{"formula": "tetragonal CuCo2F6", "sg": "P42/mnm", "xc": "r2SCAN+U", "net moment [μB/formula unit]": 0.00}
{"formula": "hexagonal ScOsP", "sg": "P-62m", "xc": "DFT-r2SCAN", "net moment per formula unit [μB]": 0.00}